crystal	space group	case	functional	remark	result
Pb2VO2(SeO3)2Cl	P21	-	r2SCAN	-	electrons per atom (filled shells, Pb 6s) 1.9; band centre from the valence band top (filled shells, Pb 6s) -5.35 eV; electrons per atom (filled shells, Pb 6p) 0.9; band centre from the valence band top (filled shells, Pb 6p) -2.84 eV; electrons per atom (filled shells, V 3d) 2.9; band centre from the valence band top (filled shells, V 3d) -3.72 eV
MnPd₂Pt₈	C2/m	-	r2SCAN	-	elastic constant (C46) -2.9 GPa
LaLuO₃(100) with an YPd₃(110) overlayer	-	-	r2SCAN+rVV10 with HSE06 band edges	this method failed a lab check: a barrier's change between two metals on one substrate	electron barrier 3.19 eV; hole barrier 3.37 eV
Sr₃Mn₂O₆	I4/mmm	-	r2SCAN + SOC	-	orbital moments (spins along c, Mn) -0.024 μB
ScRhTe	F-43m	-	r2SCAN+D3(BJ)-ATM	-	calculated band gap 0.88 eV
Ag₂SbBS₄	Pmn2₁	-	r2SCAN	-	electron Frohlich coupling 1.22; electron polaron binding 30 meV; electron polaron mass 0.75 m_e; mean longitudinal polar phonon 24 meV
Nb₅Al(010) slab	Cmmm	6.8 Å film	r2SCAN+SOC	doubtful: it includes the strain energy of another functional's geometry	surface energy 2.62 J/m²
P4/nmm NdSF(001) on P63mc InN(10-10)	-	-	r2SCAN+rVV10 with HSE06 band edges	4f levels left out	valence offset (film less substrate) 0.52 eV; conduction offset (film less substrate) 1.89 eV
La₄Ni₃Sb₈	I-42m	-	r2SCAN+rVV10	-	permittivity at 633 nm (ε1) 0.83; permittivity at 633 nm (ε2) 9.8
CaMg₁₂Zn₅	Immm	-	r2SCAN	-	resistivity times mean free path along worst axis 15.9 ×10⁻¹⁶ Ω m²
Cs₂LiInSb₂	Ibam	-	r2SCAN+rVV10	-	electron density of states mass 0.62 m_e; effective density of conduction states at 300 K 1.2e+19 per cm³; distance to the next conduction band 0.68 eV; hole mass 0.62 m_e; hole density of states mass 0.75 m_e; effective density of valence states at 300 K 1.6e+19 per cm³
BiInCl₆	C2	-	HSE06	-	calculated least direct gap 4.73 eV; calculated band gap with spin-orbit coupling 3.67 eV; calculated least direct gap with spin-orbit coupling 3.79 eV
Rb₄U₃PuTe₈	R-3m	-	r2SCAN+rVV10	-	sizes of spin moments (with spin-orbit coupling, U) 2.63 μB; sizes of spin moments (with spin-orbit coupling, Pu) 4.94 μB; net spin moment (with spin-orbit coupling) 13.54 μB per formula unit
NiVTe2	P-3m1	-	r2SCAN	-	largest atomic moment 2.41 μB; magnetisation 0.00 T; size of the spin polarisation at Fermi level 0.00 %
CoPdNi₃	Imm2	+2.4% uniaxial strain along [001]	r2SCAN-L	-	magnetic moment 0.82 μB per atom
Mn2SnS4	Cmmm	-	AM05	-	largest spin moment on one atom 4.180 μB